Computed values

crystal & space group & functional & result \\
\hline
Ca3B2N4 & Cmce & r²SCAN & unit cell volume (108 atoms) 1558 Å³ \\
Mn₃TiN₃ & P4/nmm & r²SCAN & unit cell volume (56 atoms) 573.4 Å³ \\
AuCrC₂O₆ & R3̄ & LDA & unit cell volume (hexagonal axes) 305.7 Å³; number of atoms in the cell 30 \\
Y₃Mg₃PdPt₂ & P6̄2m & r²SCAN & unit cell volume (Z = 1) 191.9 Å³ \\